First-principles data

Bi2CaSr2 (space group #164), p-type conduction; HSE06 with spin–orbit coupling; thermopower at 600 K for a doping level of 1e+18 cm⁻³ 312 μV/K; thermopower at 600 K for a doping level of 1e+19 cm⁻³ 295 μV/K; thermopower at 600 K for a doping level of 1e+20 cm⁻³ 132 μV/K; thermopower at 600 K for a doping level of 1e+21 cm⁻³ 37 μV/K
SrAs2O6 (space group P-31m); DFT-r2SCAN; average second-order on-site IFC of Sr atoms 110 N/m; average second-order on-site IFC of As atoms 597 N/m; average second-order on-site IFC of O atoms 276 N/m
PtScSi2 (space group #62); DFT-r2SCAN; Re(ε) at 633 nm 6.2; ε2 at 633 nm 17
Ti3NbC2 (space group R-3m); DFT-r2SCAN; volume-normalized absorption cross section of a small nanosphere in water (400–700 nm) 17 μm²/μm³; volume-normalized absorption cross section of a small nanosphere in water (700–1350 nm) 5.6 μm²/μm³
As3H2Mg3NaO12 (space group #15); DFT-r2SCAN; m*_DOS (electrons) 0.44 m0; NC (300 K) 7.3e+18 cm^-3; energy distance from the lowest conduction band to the next 1.74 eV; hole effective mass mp* 5.4 m0; density of states effective mass of holes 7.0 m0; effective DOS Nv (T = 300 K) 4.6e+20 cm^-3
AuCu2Te6 (space group #162); DFT-r2SCAN; ΔHf -0.01 eV/atom
Ca3Cr2O18Se6 (space group #167); DFT-HSE06; calculated minimum direct band gap 4.50 eV
NiO16P4Sn3 (space group #6); r2SCAN+U; electron band mass 0.95 m0